DFT results

At the hybrid DFT (HSE06) level, SrAu3Ga2 (P6/mmm) shows a unit cell volume of 124.7 Å³ and a number of atoms in the cell of 6.
At the DFT (r2SCAN) level, FeNiPt2 (P4/mmm) shows a unit cell volume (Z = 1) of 54.12 Å³.
According to DFT (PBE), KAuBr4 (I4/mcm) has a unit cell volume (24 atoms) of 882.2 Å³ and a volume per atom of 36.76 Å³.
At the BEEF-vdW level, Fe2Ni9Si (P4/mmm) shows a unit cell volume of 133.9 Å³ and a number of formula units Z of 1.
According to PET-OMAD-S (machine-learned potential), Al5P3Sb2 (Imm2) has a unit cell volume of 469.8 Å³ and a number of formula units Z of 2.
At the r²SCAN+rVV10 level, α-lead(II) oxide shows a unit cell volume (4 atoms) of 79.47 Å³.
According to DFT (PBEsol), TaMoCo4 (F-43m) has a unit cell volume (Z = 4) of 287.0 Å³.
According to revTPSS, Y2HfN3 (I4/mmm) has a unit cell volume of 161.0 Å³ and a number of atoms in the cell of 12.
At the MACE-MPA-0+D3(BJ) (machine-learned potential) level, ScAlO3 (scandium aluminate) (C2/m) shows a unit cell volume (Z = 4) of 207.7 Å³.
According to r²SCAN+rVV10, SbOBr (antimony oxybromide) (Pnma) has a unit cell volume of 282.5 Å³ and a number of atoms in the cell of 12.
According to DFT (LDA), ZrS2 (P-6m2) has a unit cell volume of 189.1 Å³ and a number of formula units Z of 3.
According to DFT (PBE), AlNbC2 (R-3m) has a unit cell volume (hexagonal axes) of 126.5 Å³, a number of atoms in the cell of 12 and a volume per atom of 10.54 Å³.
According to hybrid DFT (HSE06), Mg4Cu4As3P (I4mm) has a unit cell volume of 389.7 Å³ and a number of formula units Z of 2.
According to DFT (PBE), CdZn2Se3 (P63mc) has a unit cell volume (Z = 2) of 306.6 Å³.
According to DFT (PBEsol), delta-tungsten mononitride has a unit cell volume of 20.12 Å³ and a number of formula units Z of 1.
At the DFT (r2SCAN) level, Y7Pd2Au (Cmc21) shows a unit cell volume (40 atoms) of 1102 Å³ and a volume per atom of 27.54 Å³.